{"formula": "CoTe", "sg": "F-43m", "xc": "r²SCAN+rVV10", "cell volume V (Z = 4) [Å³]": 205.7}